Calculated properties

Pb2SBr2 (R-3m); r2SCAN+rVV10; unit cell volume (hexagonal axes, Z = 3): 468.8 Å³; volume per atom: 31.25 Å³